Calculated properties

Formula	Space group	Functional	Calculated band gap Eg [eV]
ordered CaTe0.5S0.5	I-42d	r2SCAN+rVV10	2.9